First-principles data

MnPt2Pd6 in C2/m by DFT-r2SCAN (remark: not the ground state) -> net magnetisation 6.23 μB per formula unit
Zr3GeO8 in I-42m, #121 by DFT-r2SCAN -> net magnetisation 0.00 μB per formula unit
ZrNb3Fe8 in P3m1, #156 by DFT-PBEsol (remark: the magnetic order is undecided) -> net magnetisation 1.75 μB per formula unit
RuIrBeO in P3m1, #156 by DFT-r2SCAN -> net magnetisation 0.00 μB per formula unit
LaCu2Al3 in P6/mmm by DFT-PBEsol -> net magnetisation 0.00 μB per formula unit
Ta3W2Si3C in P63/mcm, #193 by DFT-PBE -> net magnetisation 0.00 μB per formula unit
CaGeI4 in C2/m, #12 by r2SCAN+rVV10 -> net magnetisation 0.00 μB per formula unit
Ba2Bi2Te in Immm by r2SCAN+rVV10 -> net magnetisation 0.00 μB per formula unit
CaLaAl2 in Ama2 by DFT-r2SCAN -> net magnetisation 0.00 μB per formula unit
Co3Ni in Pmmn, #59 by TM -> net magnetisation 5.70 μB per formula unit
TcFe4 in Fmmm, #69 by DFT-r2SCAN -> net magnetisation 0.00 μB per formula unit
Th4C3 in Pm-3m, #221 by DFT-PBEsol -> net magnetisation 0.00 μB per formula unit
TlInO2 in R-3m, #166 by DFT-r2SCAN -> net magnetisation 0.00 μB per formula unit
VSnS4 in Pmn21, #31 by DFT (LDA) (remark: another spin order may be lower) -> net magnetisation 0.73 μB per formula unit
Rh4Cu2P3 in I4/mmm, #139 by DFT-r2SCAN -> net magnetisation 0.00 μB per formula unit
FeSc3O6 in Ia-3, #206 by r2SCAN+U -> net magnetisation 0.00 μB per formula unit